PBEsol gives rhombohedral Al₅As₃Bi₂ [R3m] a conventional cell volume (hexagonal axes) of 786.9 Å³, a number of formula units Z of 3 and a volume per atom of 26.23 Å³.

r2SCAN predicts that cubic CoPtSi [F4̄3m] has a conventional cell volume of 165.7 Å³, a number of atoms in the cell of 12 and a volume per atom of 13.81 Å³.

PET-OMat-S (machine-learned potential) predicts that WCrGa8 [C2/m] has a conventional cell volume of 310.9 Å³, a number of formula units Z of 2 and a volume per atom of 15.55 Å³.

r2SCAN predicts that trigonal Hg₂SnS₂Te [P3m1] has a conventional cell volume of 145.8 Å³ and a number of atoms in the cell of 6.

r2SCAN+rVV10 predicts that trigonal RbMgBiCl₆ [P312] has a conventional cell volume (Z = 1) of 280.7 Å³ and a volume per atom of 31.19 Å³.

BEEF-vdW gives WMo2SSe5 [Cm] a conventional cell volume of 395.3 Å³ and a number of atoms in the cell of 18.

r2SCAN+U predicts that cubic Ba₂AlUO₆ [Fm3̄m] has a conventional cell volume (40 atoms) of 558.4 Å³.

PET-OMat-S (machine-learned potential) predicts that cubic W₆NiZn [Pm3̄] has a conventional cell volume (Z = 1) of 122.6 Å³.